Simulation summary

Q: What does r2SCAN+rVV10 give for Bi₂InMg₂ [P2₁/m]?
A: The imaginary part of the interband dielectric function at 0.5 eV is 24, the imaginary part of the interband dielectric function at 0.75 eV is 16, the imaginary part of the interband dielectric function at 1 eV is 16, the imaginary part of the interband dielectric function at 1.25 eV is 26, the imaginary part of the interband dielectric function at 1.5 eV is 25 and the imaginary part of the interband dielectric function at 2 eV is 28.

Q: What does DFT-r2SCAN give for O₂ScZr [R3̄m] (treated as non-magnetic)?
A: The ΔH_f is -2.87 eV/atom.

Task: estimate the r2SCAN+rVV10 result for the corundum-structured Ga₂O₃(011̄2)/Au(001) interface.
Answer: equilibrium interface separation d_eq 2.17 Å

Task: estimate the DFT-r2SCAN result for Ca4IrSn [C2/c].
Answer: electronic density of states N(E_F) with SO coupling 0.58 per eV per atom

Task: estimate the r2SCAN+rVV10 result for CsNaSe₃ [Cmc2₁].
Answer: average QTAIM charge of Cs 0.77 e, average QTAIM charge of Na 0.85 e and average QTAIM charge of Se -0.54 e

Q: What does DFT-r2SCAN give for CdMg₅S₆ [C2/m]?
A: The energy separation to the next conduction band at the CBM is 2.20 eV, the minimum energy spacing between the highest and second-highest valence bands near the band edge is 0.41 eV, the lowest hole effective mass in any crystal direction is 0.33 mₑ, the largest principal effective mass of holes is 2.29 mₑ, the magnitude of the exchange splitting of the valence band edge is 0.00 eV and the VB1–VB2 splitting at the VBM is 0.52 eV.

Q: What does DFT-r2SCAN give for SrGeO4H2 [I-42d]?
A: The magnetic moment is 0.00 μB per atom.

Task: estimate the r2SCAN+rVV10 result for KO₈Os₂ [P1̄].
Answer: cell volume per atom 15.6 A^3/atom

Q: What does rev-vdW-DF2 give for HfPtS₆Sn [P3̄1c] (remark: doubtful)?
A: The conduction-band effective mass is 1.41 mₑ.

Q: What does r2SCAN+rVV10 give for C₂₀H₂₂CuN₄O₈ [P1̄]?
A: The site-averaged Cu spin moment (incl. induced contributions) is 1 Bohr magnetons.

Q: What does DFT-r2SCAN give for Ba2Fe2As2N [C2/m]?
A: The electron density-of-states effective mass is 1.5 mₑ, the N_C (300 K) is 4.8e+19 cm⁻³, the gap to the next-higher conduction band in the same spin channel is 0.22 eV, the effective hole mass is 3.3 mₑ, the hole DOS effective mass is 7.3 mₑ and the hole effective density of states (Nv) at 300 K is 5e+20 cm⁻³.

Task: estimate the r2SCAN+rVV10 result for Cl₆GdK₂Li [Fm3̄m].
Answer: ⟨V_Bader⟩(K) 24.1 Å³, ⟨V_Bader⟩(Li) 3.5 Å³, ⟨V_Bader⟩(Gd) 15.5 Å³ and ⟨V_Bader⟩(Cl) 33.6 Å³

Task: estimate the DFT-r2SCAN result for the (221) surface plane of CsCl-type PdYb.
Answer: work function φ 2.99 eV

Q: What does r2SCAN+rVV10 give for KSb₂Se₆Tl₃ [C2/m]?
A: The average QTAIM charge of K is 0.80 e, the average QTAIM charge of Tl is 0.61 e, the average QTAIM charge of Sb is 1.01 e and the average QTAIM charge of Se is -0.77 e.

Q: What does r2SCAN+rVV10 with HSE06 band edges give for the tetragonal SnO₂(100)/tetragonal Bi₂MgO₆(100) interface?
A: The band offset VBM(film) − VBM(substrate) is 0.0498 eV and the band offset CBM(film) − CBM(substrate) is 1.83 eV.

Q: What does DFT-r2SCAN give for Mg3PdIn3Ge2 [P-62m]?
A: The electric field gradient V_zz at Ge is -4.77 ×10²¹ V/m², the Ge-site field-gradient asymmetry parameter is 0.00, the modulus of the germanium nuclear quadrupole coupling e²Qq/h is 22.6 MHz and the highest Ge NQR frequency is 3.77 MHz.